DFT results

| crystal | symmetry | method | result |
|---|---|---|---|
| Cs2TiS3 | Cmcm | r2SCAN+rVV10 | cell volume 735.4 Å³; number of atoms in the cell 24 |
| IrTi8 | I4/mmm, tetragonal | DFT (r2SCAN) | volume of the unit cell 296.5 Å³; number of formula units Z 2; volume per atom 16.47 Å³ |
| As2CaCu2 | P-3m1, trigonal | DFT (r2SCAN) | unit cell volume 95.52 Å³; number of formula units Z 1 |
| Ba2NbO6Zr | P4/mmm, tetragonal | PET-MAD-S 1.6 (machine-learned potential) | volume of the conventional unit cell (Z = 1) 143.2 Å³; volume per atom 14.32 Å³ |
| AlCu2Ni | P4/mmm, tetragonal | hybrid DFT (HSE06) | conventional cell volume 47.51 Å³; number of formula units Z 1 |
| Ga3Ir4Zn | P4/mmm, tetragonal | DFT (LDA) | unit cell volume (8 atoms) 107.4 Å³ |
| Co8In | I4/mmm | DFT-PBEsol | unit-cell volume 204.2 Å³; number of atoms in the cell 18 |
| LuO6Y3 | Cm, monoclinic | MACE-MPA-0 (machine-learned potential) | unit cell volume 271.5 Å³; number of formula units Z 2; volume per atom 13.57 Å³ |
| Ag5WZn4 | P4/mmm, tetragonal | DFT-PBEsol | cell volume 152.8 Å³; number of atoms in the cell 10 |
| MoO12W3 | Pm, monoclinic | HISS | conventional cell volume (16 atoms) 218.8 Å³ |
| B1 table salt | - | rSCAN | unit-cell volume 175.0 Å³; number of formula units Z 4; volume per atom 21.88 Å³ |
| MnNi2Sb | Pm-3m, cubic | MACE-MPA-0 (machine-learned potential) | unit cell volume (16 atoms) 233.0 Å³ |
| Al18Co5Ni3 | Cm, monoclinic | DFT (r2SCAN) | cell volume V (Z = 2) 706.7 Å³ |
| Al3SbAs2 | P3m1 | PET-OMAD-S (machine-learned potential) | conventional cell volume (6 atoms) 149.2 Å³ |
| Tl2SeCl4Br2 | I4/mmm | PET-OMat-S (machine-learned potential) | unit cell volume (18 atoms) 549.6 Å³ |
| ZrMoS4 | P-6m2 | PBE+D3(BJ) | cell volume 116.0 Å³; number of formula units Z 1; volume per atom 19.34 Å³ |